With r2SCAN, we obtain for a (211)-oriented surface of Cu$_4$ThLi (F$\bar{4}$3m, #216) a surface energy per unit area of 1.44 J/m2.